compound; space group; method; 633 nm reflectivity contrast between light polarizations [points]
CIY; #12; r2SCAN; 63